Calculated properties

r2SCAN+rVV10 predicts that Y₂TaPdS₆ (P2₁/m, monoclinic) has a conventional cell volume (Z = 2) of 368.4 Å³.
DFT-r2SCAN predicts that C14 Laves phase Na2Ba (P63/mmc) has a conventional cell volume of 565.4 Å³, a number of formula units Z of 4 and a volume per atom of 47.12 Å³.
r2SCAN+rVV10 gives hexagonal iron monogermanide (P6/mmm, hexagonal) a conventional cell volume of 87.44 Å³ and a number of formula units Z of 3.
r2SCAN+rVV10 predicts that Cs2AuCl (Cmcm) has a conventional cell volume of 643.9 Å³ and a number of atoms in the cell of 16.
DFT-r2SCAN predicts that CsCl-type PdIn has a conventional cell volume (Z = 1) of 34.88 Å³.
DFT-r2SCAN predicts that LaYB4 (P6/mmm) has a conventional cell volume (6 atoms) of 78.06 Å³.
DFT-r2SCAN predicts that Ba₂Ta₇O₉S (I4mm, tetragonal) has a conventional cell volume (114 atoms) of 1670 Å³ and a volume per atom of 14.65 Å³.
DFT-r2SCAN predicts that Nb5Ta (C2/m) has a conventional cell volume (12 atoms) of 216.3 Å³.
DFT-r2SCAN predicts that anhydrite (CaSO4) (Cmcm) has a conventional cell volume (24 atoms) of 304.8 Å³ and a volume per atom of 12.70 Å³.
DFT-r2SCAN gives Na₉Li₁₉Si₇O₂₈ (P1, triclinic) a conventional cell volume of 657.1 Å³ and a number of atoms in the cell of 63.
DFT-HSE06 gives Mg3Hf2ZrPd6 (Immm) a conventional cell volume of 411.6 Å³ and a number of formula units Z of 2.
HSE03 predicts that TaMoGe₂Si₂ (Amm2, orthorhombic) has a conventional cell volume (Z = 2) of 176.2 Å³.
DFT-r2SCAN gives TiNb₂C₂ (C2/c, monoclinic) a conventional cell volume of 257.6 Å³ and a number of atoms in the cell of 20.
DFT-r2SCAN predicts that AgCuIn₂S₄ (I4̄, tetragonal) has a conventional cell volume (Z = 2) of 365.4 Å³.
DFT (LDA) predicts that Ru2InSn (P4/mmm) has a conventional cell volume of 63.39 Å³ and a number of formula units Z of 1.
DFT-PBEsol predicts that Pd₂GeSi (P4mm, tetragonal) has a conventional cell volume of 58.77 Å³, a number of formula units Z of 1 and a volume per atom of 14.69 Å³.
PET-OMAD-S (machine-learned potential) predicts that AlGa₅As₆ (P31m, trigonal) has a conventional cell volume of 273.1 Å³ and a number of formula units Z of 1.
rVV10 predicts that WV₃S₈ (P6̄m2, hexagonal) has a conventional cell volume of 217.4 Å³ and a number of formula units Z of 1.
PET-MAD-S 1.6+D3(BJ) (machine-learned potential) gives CaPbS₂ (R3̄m, rhombohedral) a conventional cell volume (hexagonal axes) of 296.1 Å³ and a number of formula units Z of 3.
DFT-PBEsol gives TiZr (Pmmn, orthorhombic) a conventional cell volume of 78.64 Å³ and a number of formula units Z of 2.
DFT-r2SCAN predicts that Ba₂CrNbS₄O₂ (I4/mmm, tetragonal) (remark: not the ground state) has a conventional cell volume (20 atoms) of 389.0 Å³.
DFT-r2SCAN gives zirconium mononitride (P6₃/mmc, hexagonal) a conventional cell volume of 96.64 Å³, a number of atoms in the cell of 8 and a volume per atom of 12.08 Å³.
AM05 predicts that ordered KI₀.₇₅Cl₀.₂₅ (Pm3̄m, cubic) has a conventional cell volume of 342.5 Å³ and a number of atoms in the cell of 8.
rev-vdW-DF2 predicts that tantalum diboride (Pmmn, orthorhombic) has a conventional cell volume (Z = 2) of 62.68 Å³.